DFT results

We ran PBEsol on rhombohedral FrYSe2 (R-3m, #166) and found that its lowest Γ-point phonon frequency excluding acoustic modes (imaginary reported as negative) is 48.67 cm⁻¹, its relative permittivity ε_r (electronic contribution, averaged over directions) is 6.051, its zero-frequency electronic refractive index (directional average) is 2.460 and its birefringence (n_e − n_o) is -0.131.
We ran r²SCAN+rVV10 on monoclinic Y5SnTe5(001) surface (C2/m, #12) and found that its surface energy per unit area is 0.72 J m⁻².